First-principles data

LDA gives CaZnO2 in Pnma a cell volume V (Z = 4) of 180.4 Å³ and a volume per atom of 11.27 Å³.